| Formula | Space group | System | Functional | Result | observed |
|---|---|---|---|---|---|
| TaTl<sub>2</sub>Na<sub>3</sub>Se<sub>6</sub> | C2/m | - | r2SCAN+rVV10 | energy above hull 23 meV/atom; cohesive energy 3.60 eV/atom; states at Fermi level 0.13 per eV per atom; unenhanced Sommerfeld coefficient 3.6 mJ/(mol K²); density 6.38 g/cm³; formation energy with spin-orbit coupling -0.860 eV/atom | - |
| Sr4SnO6 | R-3c | - | r2SCAN | vibrational entropy (50 K) 21 J/(mol K); vibrational entropy (100 K) 77 J/(mol K); vibrational entropy (200 K) 188 J/(mol K); vibrational entropy (298 K) 275 J/(mol K); vibrational entropy (600 K) 451 J/(mol K); vibrational entropy (1000 K) 587 J/(mol K) | - |
| PdCo<sub>2</sub>V<sub>4</sub>Mn | I4/mmm | on the lattice of MnFe4Co2Pd | PBEsol+DMFT | electronic heat capacity coefficient γ 77.664 mJ/(mol K²) | - |
| Nb<sub>5</sub>Ta<sub>2</sub> | R-3m | - | PBEsol+DMFT | electronic heat capacity coefficient γ 26.131 mJ/(mol K²) | - |
| GaMg<sub>2</sub>AgSe<sub>4</sub> | I-42m | - | PBEsol | lowest optical phonon at the zone centre (negative if imaginary) 42.53 cm⁻¹; mean electronic relative permittivity 6.502; mean linear thermal expansion coefficient at 300 K 4.211 10⁻⁶/K; mean Grüneisen parameter at 300 K 0.436; heat capacity at constant pressure at 300 K 187.36 J/(mol K); entropy at 298.15 K 297.60 J/(mol K) | - |
| SrPtSn | Pnma | - | r2SCAN+rVV10, harmonic | highest phonon by r2SCAN with dispersion forces 175 cm⁻¹; vibrational entropy at 298 K by r2SCAN with dispersion forces 129.9 J/(mol K); frequency of the most imaginary phonon by r2SCAN with dispersion forces (negative, or 0 if there is none) 0 cm⁻¹; root-mean-square displacement of Pt along one axis at 0 K by r2SCAN with dispersion forces 0.03475 Å; mean force constant of Pt by r2SCAN 85 N/m; root-mean-square displacement of Pt along one axis at 298 K by r2SCAN 0.093 Å | - |
| MnCoB2 | Pmc21 | at 4 GPa | PBEsol+DMFT | electronic heat capacity coefficient γ 16.124 mJ/(mol K²) | - |
| MnCu<sub>2</sub>Tl<sub>2</sub>S<sub>4</sub> | C2/m | - | r2SCAN | energy above hull 27 meV/atom; cohesive energy 3.51 eV/atom; states at Fermi level 0.33 per eV per atom; unenhanced Sommerfeld coefficient 7.02 mJ/(mol K²); density 6.46 g/cm³; formation energy with spin-orbit coupling -0.480 eV/atom | - |
| Sc3PTe2 | C2/c | - | r2SCAN | energy above hull 71 meV/atom; cohesive energy 4.79 eV/atom; states at Fermi level 0.60 per eV per atom; unenhanced Sommerfeld coefficient 8.46 mJ/(mol K²); density 5.03 g/cm³; formation energy with spin-orbit coupling -1.447 eV/atom | - |
| Mo<sub>2</sub>TaZr | Fm-3m | - | r2SCAN | lowest optical phonon at the zone centre (negative if imaginary) 172.3 cm⁻¹; mean linear thermal expansion coefficient at 300 K 6.949 10⁻⁶/K; mean Grüneisen parameter at 300 K 1.756; heat capacity at constant pressure at 300 K 99.16 J/(mol K); entropy at 298.15 K 139.60 J/(mol K) | - |
| Sn<sub>4</sub>Zn | I4/mmm | - | r2SCAN | energy above hull 169 meV/atom; cohesive energy 2.73 eV/atom; states at Fermi level 0.44 per eV per atom; unenhanced Sommerfeld coefficient 5.25 mJ/(mol K²); density 6.76 g/cm³; formation energy with spin-orbit coupling 0.171 eV/atom | - |
| Heusler InZrNi<sub>2</sub> | - | - | ab initio molecular dynamics (r2SCAN, at a learned potential's melting point) | heat of fusion by ab initio dynamics 98.8 kJ/mol; change of volume on melting 8.1 %; volume of the crystal at the calculated melting point, by ab initio dynamics 16.32 Å³ per atom; density of the melt at the calculated melting point, by ab initio dynamics 7.61 g/cm³; density of states at the Fermi level of the melt at the calculated melting point, by ab initio dynamics 0.72 per eV and atom | - |
| Ga<sub>4</sub>Co<sub>3</sub>Mg<sub>2</sub> | Fmmm | - | r2SCAN | energy above hull 67 meV/atom; cohesive energy 3.36 eV/atom; states at Fermi level 0.34 per eV per atom; unenhanced Sommerfeld coefficient 7.20 mJ/(mol K²); density 6.31 g/cm³ | - |
| CaFe2O4-type Y<sub>2</sub>SrO<sub>4</sub> | - | - | a learned potential, quasi-harmonic to first order, at constant pressure, without any electrons' part, on a structure that the potential relaxed and DFT didn't | heat capacity at constant pressure at 300 K by a learned potential 147.0 J/(mol K) | - |
| Al<sub>4</sub>Fe<sub>8</sub>C | Pmm2 | - | r2SCAN | energy above hull 127 meV/atom; cohesive energy 4.64 eV/atom; states at Fermi level 0.51 per eV per atom; unenhanced Sommerfeld coefficient 15.6 mJ/(mol K²); density 6.03 g/cm³ | - |
| MoTaN | P4/nmm | - | r2SCAN | lowest optical phonon at the zone centre (negative if imaginary) 112.7 cm⁻¹; mean linear thermal expansion coefficient at 300 K 5.046 10⁻⁶/K; mean Grüneisen parameter at 300 K 1.761; heat capacity at constant pressure at 300 K 62.25 J/(mol K); entropy at 298.15 K 67.74 J/(mol K) | - |
| Ni<sub>3</sub>Se<sub>2</sub> | Cmcm | on the lattice of Ni3Te2 | PBEsol+DMFT | electronic heat capacity coefficient γ 26.290 mJ/(mol K²) | - |
| Cu<sub>6</sub>LaBa<sub>2</sub> | P6/mmm | - | r2SCAN | energy above hull 80 meV/atom; cohesive energy 3.51 eV/atom; states at Fermi level 0.62 per eV per atom; unenhanced Sommerfeld coefficient 13.14 mJ/(mol K²); density 6.35 g/cm³ | - |
| Pt<sub>6</sub>CrY | P4/mmm | - | r2SCAN | energy above hull 39 meV/atom; cohesive energy 5.87 eV/atom; states at Fermi level 1.23 per eV per atom; unenhanced Sommerfeld coefficient 23.20 mJ/(mol K²); density 16.95 g/cm³; formation energy with spin-orbit coupling -0.628 eV/atom | - |
| Ti4C2SbP | P-6m2 | - | r2SCAN | energy above hull 43 meV/atom; cohesive energy 5.94 eV/atom; states at Fermi level 0.55 per eV per atom; unenhanced Sommerfeld coefficient 10.40 mJ/(mol K²); density 5.57 g/cm³; formation energy with spin-orbit coupling -0.954 eV/atom | - |
| skutterudite Co<sub>4</sub>SrSb<sub>12</sub> | - | - | r2SCAN | energy above hull 44 meV/atom; cohesive energy 3.23 eV/atom; states at Fermi level 0.33 per eV per atom; unenhanced Sommerfeld coefficient 13.3 mJ/(mol K²); density 7.66 g/cm³; formation energy with spin-orbit coupling -0.212 eV/atom | - |
| TiHf<sub>2</sub>N<sub>2</sub> | C2/m | - | PBEsol+DMFT | electronic heat capacity coefficient γ 5.160 mJ/(mol K²) | - |
| Sn<sub>4</sub>Au<sub>2</sub>PdCo | C2/m | -2.4% biaxial strain in the (100) plane | PBEsol+DMFT | electronic heat capacity coefficient γ 12.832 mJ/(mol K²) | - |
| 1T-NbTe<sub>2</sub> | - | - | PBEsol+DMFT | electronic heat capacity coefficient γ 5.823 mJ/(mol K²) | NbTe2 (C2/m): Sommerfeld coefficient 3 mJ/(mol K²) |